formula & space group & theory & remark & result \\
\hline
Cd$_3$S$_4$Zn & P$\bar{4}$3m & PET-MAD-S 1.6 (machine-learned potential) & - & volume of the conventional unit cell (8 atoms) 190.1 Å³; volume per atom 23.76 Å³ \\
CdCeIn & P$\bar{3}$m1 & r2SCAN meta-GGA & - & volume of the conventional unit cell 165.2 Å³; number of formula units Z 2; volume per atom 27.54 Å³ \\
SSe$_9$Zr$_5$ & P3m1 & r²SCAN+D3(BJ) & - & volume of the conventional unit cell 378.7 Å³; number of atoms in the cell 15 \\
Pb2CSi & P-4m2 & PET-OMAD-S (machine-learned potential) & - & volume of the conventional unit cell (4 atoms) 94.35 Å³ \\
elemental lead (Pb) & Fm$\bar{3}$m & DFT (PBE) & - & volume of the conventional unit cell (4 atoms) 128.4 Å³ \\
SrSiN2 & I-42d & r2SCAN meta-GGA & - & volume of the conventional unit cell (Z = 4) 209.9 Å³ \\
Fe$_2$PdPt$_5$ & I4/mmm & r²SCAN+rVV10 & not the ground state & volume of the conventional unit cell 231.7 Å³; number of atoms in the cell 16 \\
LaCoAg & C2/m & r2SCAN meta-GGA & - & volume of the conventional unit cell (12 atoms) 261.0 Å³ \\